Simulation summary

Task: estimate the DFT (r2SCAN) result for the (210) facet of orthorhombic ScC (space group #62).
Answer: work function 3.47 eV

Task: estimate the DFT (r2SCAN) result for the (210) facet of tetragonal Y3Pd2 (space group #127).
Answer: work function 2.95 eV

Q: What does rev-vdW-DF2 give for the (010) facet of monoclinic AuSn3Sb (space group #14) (t_film = 8.9 Å)?
A: The work function is 4.24 eV.

Q: What does PBEsol+D3(BJ) give for the (100) facet of orthorhombic Se (space group #63) (t_film = 12.4 Å) (remark: doubtful)?
A: The work function is 4.73 eV.
Experimentally, Se (phase not stated) has a work function of 5.9 eV (clean surface in vacuum).

Q: What does DFT (r2SCAN) give for the (101) facet of tetragonal DyFe4Al8 (space group #139) (top layer Al, then DyFe2Al2)?
A: The work function is 4.09 eV.

Q: What does MVS give for the (110) facet of cubic TiNiCuAl (space group #216) (t_film = 10.4 Å)?
A: The work function is 4.39 eV.

Q: What does DFT (r2SCAN) give for the (001) facet of tetragonal Ba2Ag3AlSn4 (space group #115) (top layer Ba, then Sn)?
A: The work function is 1.84 eV.

Q: What does r2SCAN+rVV10 give for the (001) facet of monoclinic Te3Se (space group #12)?
A: The work function is 4.92 eV.

Task: estimate the WC result for the (100) facet of tetragonal MoCoNi2 (space group #139) (t_film = 8.7 Å).
Answer: work function 4.80 eV

Q: What does DFT (r2SCAN) give for the (010) surface of HfZr3N (space group Pmn21) (ending in HfZr over 2 Zr)?
A: The work function is 3.48 eV.

Task: estimate the DFT (PBEsol) result for the (10-10) surface of SrIn3 (space group P63/mmc).
Answer: work function 3.05 eV

Q: What does DFT (r2SCAN) give for the (010) facet of orthorhombic Sc8Ru2Ga (space group #44) (top layer Sc2Ga, then Sc)?
A: The work function is 3.72 eV.

Q: What does DFT (r2SCAN) give for the (01-15) surface of Lu2FeAl3 (space group R-3m)?
A: The work function is 3.72 eV.

Task: estimate the hybrid DFT (HSE06) result for a thin (10-10)-oriented layer of Cu7Zn2 (around 12 angstroms thick, outermost copper swapped out for silver) (remark: doubtful).
Answer: work function 4.53 eV

Task: estimate the hybrid DFT (HSE06) result for the (100) surface of ScMnPt2 (space group I4/mmm) (4.1 Å film) (remark: doubtful).
Answer: work function 3.98 eV

Task: estimate the DFT (r2SCAN) result for the (10-11) facet of hexagonal La2Ni2SbAs (space group #187) (top layer Ni, then Sb).
Answer: work function 3.94 eV